r2SCAN predicts that hexagonal Tm2NiAs2 in P6_3/mmc has a mean linear thermal expansion coefficient at 300 K within the full quasi-harmonic approximation (r2SCAN) of 7.9 ppm/K and a proportion of the positive part of the thermal expansion coefficient α at 300 K cancelled by phonons with Grüneisen parameter γ < 0, from the r2SCAN functional of 25 %.
r²SCAN+U predicts that monoclinic Cr3O2F5 in C2/c has a maximum local magnetic moment of 2.35 μ_B, a net magnetization of 0.00 T and an energetic preference for ferromagnetism over the lowest-lying alternative ordering of -19 meV per magnetic atom.